DFT results

At the LDA level, YScAu<sub>2</sub>Cd<sub>2</sub> (P4/mmm) (-3% (110) biaxial strain) shows an electronic DOS in a window of about ±0.2 eV centered on the Fermi energy of 0.485 states/eV per atom.